DFT results

coesite (silicon dioxide), [001] axis strained uniaxially by -0.8% by hybrid DFT (HSE06) (remark: doubtful: a label or description may not fit the structure that was computed) -> theoretical E_gap 7.71 eV [observed: unstrained SiO2 (amorphous, fused silica): band gap 9.0 eV (298 K)]
Al2GeSb2SiO12 in Cmm2 by hybrid DFT (HSE06) -> theoretical E_gap 4.27 eV
rhombohedral YGa3 in R-3m, No. 166 by DFT (r2SCAN) -> theoretical E_gap 0.00 eV
orthorhombic Cs2TcP2 in Ibam, No. 72 by hybrid DFT (HSE06) -> theoretical E_gap 0.00 eV